## C8H12N2O3 (P2_1)
r²SCAN+rVV10 results
cell volume (Z = 2): 401.5 Å³